crystal	symmetry	system	theory	remark	result
Li2PbGeSe2S2	Fmm2	-	r2SCAN+SOC	-	average volume per atom 22.4 Å³ per atom
Ag3GeP7	P21/m	-	r2SCAN	without LO-TO splitting	highest-frequency Γ mode without LO–TO splitting 474 cm-1
Sr2Pd2Al	Fdd2	-	r2SCAN	-	PDOS(E_F) of strontium 4d orbitals per eV per atom of Sr 0.42; PDOS(E_F) of palladium 4d orbitals per eV per atom of Pd 0.19; PDOS(E_F) of aluminum 3p orbitals per eV per atom of Al 1.06
TaNbMoP3	Cm	-	PBEsol	-	frequency of the lowest Γ-point optical mode (negative values denote imaginary frequencies) 141.5 cm-1; λ_e-ph 0.247; mean free path of electrons at 300 K 9.455 nm
Li8NbO6	P-1	temp. 300 K	r2SCAN	-	κ_lat 4.2 W m-1 K-1; k_L (no isotope scattering) 4.2 W m-1 K-1; polycrystalline lattice thermal conductivity (100 nm grain size) 3.4 W m-1 K-1; phonon thermal diffusivity D_ph 1.2 mm²/s; constant-volume volumetric heat capacity ρc_v 3.46 MJ/(m³ K); anharmonic linewidth/frequency (heat-capacity-weighted, %) 4.9
V4Cr3Ni	Pmmm	-	r2SCAN	-	site-resolved magnetic moment (Ni) 0.45 μB
Ba2Cu3O6	P2/m	-	r2SCAN	-	elastic stiffness C44 23.3 GPa; elastic stiffness C55 7.8 GPa; elastic stiffness C66 8.3 GPa; elastic stiffness C15 -2.6 GPa; elastic stiffness C25 -1.7 GPa; elastic stiffness C35 -0.9 GPa
Y3Pt4Al2	C2/m	-	r2SCAN	-	lightness (L*) 75; CIELAB a* (+ red, − green) 7; b* (CIELAB color) 4; CIELAB chroma 8